compound & space group & theory & Drude plasma frequency [eV] & root-mean-square Fermi velocity [×10⁵ m/s] & resistivity–mean free path product (ρλ) [×10⁻¹⁶ Ω m²] & minimum plasma frequency [eV] & Drude plasma energy (maximum over directions) [eV] & resistivity–mean free path product along the best axis [×10⁻¹⁶ Ω m²] \\
\hline
Sn₄Zr₆Y & R-3m & r2SCAN & 3.07 & 3.23 & 17.7 & 1.87 & 3.51 & 13.9 \\
Ru5Pt & Amm2 & r2SCAN & 6.07 & 5.16 & 7.41 & 4.80 & 7.19 & 5.50 \\
HfZr2Bi & I-4 & r2SCAN & 1.26 & 1.58 & 53.9 & 1.14 & 1.47 & 40.8 \\
Y2Ni2Se & R-3m & r2SCAN & 2.79 & 3.25 & 26.0 & 2.13 & 3.06 & 22.1 \\